DFT results

1. tetragonal BaLaGe (space group P4/nmm): DFT-r2SCAN field gradient Vzz (Ba) 0.41 ×10²¹ V/m², field gradient's asymmetry (Ba) 0.09, quadrupole coupling size (Ba) 2.37 MHz, highest NQR line (Ba) 1.18 MHz, field gradient Vzz (La) -11.3 ×10²¹ V/m², field gradient's asymmetry (La) 0.02
2. orthorhombic GaCrS₃ (space group Pnma): DFT-r2SCAN field gradient Vzz (Ga) -1.13 ×10²¹ V/m², field gradient's asymmetry (Ga) 0.93, quadrupole coupling size (Ga) 4.66 MHz, highest NQR line (Ga) 2.64 MHz, field gradient Vzz (Cr) 1.02 ×10²¹ V/m², field gradient's asymmetry (Cr) 0.57
3. orthorhombic Hf₂IrPt₅ (space group Pbam): DFT-r2SCAN field gradient Vzz (Hf) -1.05 ×10²¹ V/m², field gradient's asymmetry (Hf) 0.82, quadrupole coupling size (Hf) 85.5 MHz, highest NQR line (Hf) 17.0 MHz
4. orthorhombic Li₂UO₄ (space group Pnma): DFT-r2SCAN field gradient Vzz (U) 42.3 ×10²¹ V/m², field gradient's asymmetry (U) 0.17
5. langasite-type Ba₃Ga₂Ge₄O₁₄: DFT-r2SCAN field gradient Vzz (Ba) 16.0 ×10²¹ V/m², field gradient's asymmetry (Ba) 0.96, quadrupole coupling size (Ba) 91.2 MHz, highest NQR line (Ba) 52.1 MHz, field gradient Vzz (Ga) -7.17 ×10²¹ V/m², field gradient's asymmetry (Ga) 0.00
6. monoclinic C₇H₃NO₄Pb (space group P2₁/c): r2SCAN+rVV10 field gradient Vzz (Pb) 6.26 ×10²¹ V/m², field gradient's asymmetry (Pb) 0.98, field gradient Vzz (N) -7.85 ×10²¹ V/m², field gradient's asymmetry (N) 0.25, quadrupole coupling size (N) 3.88 MHz, highest NQR line (N) 3.15 MHz
7. monoclinic CuAlO(AsO₄) (space group P2₁/c): DFT-r2SCAN field gradient Vzz (Cu) -13.5 ×10²¹ V/m², field gradient's asymmetry (Cu) 0.25, quadrupole coupling size (Cu) 71.8 MHz, highest NQR line (Cu) 36.3 MHz, field gradient Vzz (Al) -1.09 ×10²¹ V/m², field gradient's asymmetry (Al) 0.78
8. β-MoGe2 (space group I4/mmm): DFT-r2SCAN field gradient Vzz (Mo) -2.55 ×10²¹ V/m², field gradient's asymmetry (Mo) 0.00, quadrupole coupling size (Mo) 1.36 MHz, highest NQR line (Mo) 0.408 MHz, field gradient Vzz (Ge) -0.68 ×10²¹ V/m², field gradient's asymmetry (Ge) 0.00
9. tetragonal Y₂TiNi₄Ge₃ (space group P-4m2): DFT-r2SCAN field gradient Vzz (Y) -3.94 ×10²¹ V/m², field gradient's asymmetry (Y) 0.49, field gradient Vzz (Ti) 0.98 ×10²¹ V/m², field gradient's asymmetry (Ti) 0.00, quadrupole coupling size (Ti) 5.83 MHz, highest NQR line (Ti) 1.25 MHz
10. Sr2CdTeO6 (space group P21/c): DFT-r2SCAN field gradient Vzz (Te) 0.64 ×10²¹ V/m², field gradient's asymmetry (Te) 0.52
11. tetragonal Y₂GaAlC (space group P4/mmm): DFT-r2SCAN field gradient Vzz (C) 1.59 ×10²¹ V/m², field gradient's asymmetry (C) 0.00
12. (N2H5)2(C2N8) (space group P-1): r2SCAN+rVV10 field gradient Vzz (C) 1.13 ×10²¹ V/m², field gradient's asymmetry (C) 0.96
13. FeNi2Cu (space group I4/mmm): DFT-r2SCAN field gradient Vzz (Cu) -0.88 ×10²¹ V/m², field gradient's asymmetry (Cu) 0.00, quadrupole coupling size (Cu) 4.70 MHz, highest NQR line (Cu) 2.35 MHz
14. RbNbO(AsO4)Cl (space group P4/nmm): DFT-r2SCAN field gradient Vzz (Rb) -0.021 ×10²¹ V/m², field gradient's asymmetry (Rb) 0.00, quadrupole coupling size (Rb) 0.066 MHz, highest NQR line (Rb) 0.033 MHz, field gradient Vzz (Nb) -3.92 ×10²¹ V/m², field gradient's asymmetry (Nb) 0.00
15. LiBi2RuO6 (space group P21/c): DFT-r2SCAN field gradient Vzz (Li) -0.07 ×10²¹ V/m², field gradient's asymmetry (Li) 0.85, quadrupole coupling size (Li) 0.068 MHz, highest NQR line (Li) 0.038 MHz, field gradient Vzz (Bi) -9.16 ×10²¹ V/m², field gradient's asymmetry (Bi) 0.59
16. orthorhombic ScHfPd₂Al₄ (space group Amm2): DFT-r2SCAN field gradient Vzz (Sc) -1.85 ×10²¹ V/m², field gradient's asymmetry (Sc) 0.82, quadrupole coupling size (Sc) 9.82 MHz, highest NQR line (Sc) 1.95 MHz, field gradient Vzz (Hf) -12.9 ×10²¹ V/m², field gradient's asymmetry (Hf) 0.65
17. triclinic C₁₄H₂₀N₂O (space group P-1): r2SCAN+rVV10 field gradient Vzz (O) -14.1 ×10²¹ V/m², field gradient's asymmetry (O) 0.29, quadrupole coupling size (O) 8.70 MHz, highest NQR line (O) 2.57 MHz
18. monoclinic K₂TcI₂Br₄ (space group C2/m): r2SCAN+rVV10 field gradient Vzz (K) 0.21 ×10²¹ V/m², field gradient's asymmetry (K) 0.20, quadrupole coupling size (K) 0.303 MHz, highest NQR line (K) 0.152 MHz, field gradient Vzz (Tc) 1.39 ×10²¹ V/m², field gradient's asymmetry (Tc) 0.00
19. Ta3Ru2Rh (space group P4/mmm): DFT-r2SCAN field gradient Vzz (Ru) 0.88 ×10²¹ V/m², field gradient's asymmetry (Ru) 0.00, quadrupole coupling size (Ru) 9.80 MHz, highest NQR line (Ru) 2.94 MHz, field gradient Vzz (Rh) -1.34 ×10²¹ V/m², field gradient's asymmetry (Rh) 0.00
20. monoclinic Cs₄LaI₇ (space group C2/m): r2SCAN+rVV10 field gradient Vzz (La) 10.4 ×10²¹ V/m², field gradient's asymmetry (La) 0.41, quadrupole coupling size (La) 52.0 MHz, highest NQR line (La) 11.0 MHz
21. tetragonal Ti₁₀PdSb₅ (space group I422): DFT-r2SCAN field gradient Vzz (Pd) 4.74 ×10²¹ V/m², field gradient's asymmetry (Pd) 0.00, quadrupole coupling size (Pd) 75.6 MHz, highest NQR line (Pd) 22.7 MHz
22. orthorhombic PbTe (space group Cmcm): r2SCAN+rVV10 field gradient Vzz (Pb) -16.5 ×10²¹ V/m², field gradient's asymmetry (Pb) 0.13, field gradient Vzz (Te) -1.28 ×10²¹ V/m², field gradient's asymmetry (Te) 0.28
23. orthorhombic Ni₂GaSi₃ (space group C222₁): DFT-r2SCAN field gradient Vzz (Ga) -1.72 ×10²¹ V/m², field gradient's asymmetry (Ga) 0.02, quadrupole coupling size (Ga) 7.10 MHz, highest NQR line (Ga) 3.55 MHz
24. monoclinic LiTlCd₂Br₆ (space group C2/c): r2SCAN+rVV10 field gradient Vzz (Li) -0.053 ×10²¹ V/m², field gradient's asymmetry (Li) 0.15, quadrupole coupling size (Li) 0.052 MHz, highest NQR line (Li) 0.026 MHz, field gradient Vzz (Tl) -9.91 ×10²¹ V/m², field gradient's asymmetry (Tl) 0.33